Simulation summary

potassium hydroxide [P2$_{1}$/c] by HSE06+D3 -> volume of the conventional unit cell 156.0 Å³, number of atoms in the cell 12
Fr$_{5}$I$_{4}$Cl [Immm] by r2SCAN+rVV10 -> volume of the conventional unit cell 1127 Å³, number of atoms in the cell 20
RbSr$_{2}$SbO$_{5}$ [Immm] by DFT (r2SCAN) -> volume of the conventional unit cell (Z = 2) 289.1 Å³, volume per atom 16.06 Å³
L21 HfCu$_{2}$Al by DFT (LDA) -> volume of the conventional unit cell (Z = 4) 223.3 Å³
vanadium sesquioxide [C2/m] by DFT (r2SCAN) -> volume of the conventional unit cell 540.0 Å³, number of atoms in the cell 40, volume per atom 13.50 Å³
NbIr$_{2}$Al [Fm$\bar{3}$m] by SOGGA -> volume of the conventional unit cell (Z = 4) 238.8 Å³
KBa$_{3}$Ca$_{12}$Nb$_{16}$O$_{48}$ [Fm$\bar{3}$] by DFT (r2SCAN) -> volume of the conventional unit cell 4035 Å³, number of atoms in the cell 320
hydrogen iodide [P4$_{2}$/n] by r2SCAN+rVV10 -> volume of the conventional unit cell (16 atoms) 446.1 Å³